DFT results

Q: What does PBE give for MnCuSeI (P4/nmm, No. 129)?
A: The volume of the conventional unit cell is 230.5 Å³ and the number of formula units Z is 2.